Simulation summary

Task: estimate the r2SCAN+U result for Na4CoTeO6 in P2/c (at 300 K).
Answer: wavenumber below which vibrational modes carry 50% of the heat current 59 cm-1 and wavenumber below which vibrational modes carry 90% of the heat current 180 cm-1

Task: estimate the r2SCAN result for Y₃LuO₆ in C2 (600 K).
Answer: wavenumber below which vibrational modes carry 50% of the heat current 54 cm-1 and wavenumber below which vibrational modes carry 90% of the heat current 97 cm-1

Q: What does r2SCAN+rVV10 give for Sr3SbN in P63/mmc (at 300 K)?
A: The wavenumber below which vibrational modes carry 50% of the heat current is 60 cm-1 and the wavenumber below which vibrational modes carry 90% of the heat current is 328 cm-1.

Q: What does r2SCAN+rVV10 give for Sr₅BaS₆ in C2/m (600 K)?
A: The wavenumber below which vibrational modes carry 50% of the heat current is 47 cm-1 and the wavenumber below which vibrational modes carry 90% of the heat current is 128 cm-1.

Task: estimate the r2SCAN+U result for MnOF in C2/m (at 300 K).
Answer: wavenumber below which vibrational modes carry 50% of the heat current 109 cm-1 and wavenumber below which vibrational modes carry 90% of the heat current 286 cm-1

Task: estimate the r2SCAN result for double perovskite ErBa₂SbO₆ (600 K).
Answer: wavenumber below which vibrational modes carry 50% of the heat current 81 cm-1 and wavenumber below which vibrational modes carry 90% of the heat current 212 cm-1

Task: estimate the r2SCAN result for SnIn₃O₆ in R3̄ (300 K).
Answer: wavenumber below which vibrational modes carry 50% of the heat current 47 cm-1 and wavenumber below which vibrational modes carry 90% of the heat current 131 cm-1

Q: What does r2SCAN give for CaSr₂F₆ in Immm (600 K)?
A: The wavenumber below which vibrational modes carry 50% of the heat current is 68 cm-1 and the wavenumber below which vibrational modes carry 90% of the heat current is 221 cm-1.

Task: estimate the r2SCAN result for Ca₂P₂S₆ in P2₁/c (600 K).
Answer: wavenumber below which vibrational modes carry 50% of the heat current 44 cm-1 and wavenumber below which vibrational modes carry 90% of the heat current 131 cm-1

Task: estimate the r2SCAN result for MgCN₂ in I4̄2d (300 K).
Answer: wavenumber below which vibrational modes carry 50% of the heat current 72 cm-1

Task: estimate the r2SCAN result for Ru2TiGe in Fm-3m (at 300 K).
Answer: wavenumber below which vibrational modes carry 50% of the heat current 138 cm-1 and wavenumber below which vibrational modes carry 90% of the heat current 215 cm-1

Task: estimate the r2SCAN+rVV10 result for NpOCl₄ in I4/m (300 K).
Answer: wavenumber below which vibrational modes carry 50% of the heat current 49 cm-1 and wavenumber below which vibrational modes carry 90% of the heat current 346 cm-1

Q: What does r2SCAN give for AgScZrS4 in Imma (at 300 K)?
A: The wavenumber below which vibrational modes carry 50% of the heat current is 39 cm-1 and the wavenumber below which vibrational modes carry 90% of the heat current is 141 cm-1.

Task: estimate the r2SCAN+U result for VMnO₄ in Imma (300 K).
Answer: wavenumber below which vibrational modes carry 50% of the heat current 106 cm-1 and wavenumber below which vibrational modes carry 90% of the heat current 295 cm-1

Q: What does r2SCAN+rVV10 give for Rb₃SbS₃ in P2₁3 (300 K)?
A: The wavenumber below which vibrational modes carry 50% of the heat current is 22 cm-1 and the wavenumber below which vibrational modes carry 90% of the heat current is 42 cm-1.

Q: What does r2SCAN give for Sn₇Ir₅ in I4mm (300 K)?
A: The wavenumber below which vibrational modes carry 50% of the heat current is 39 cm-1 and the wavenumber below which vibrational modes carry 90% of the heat current is 99 cm-1.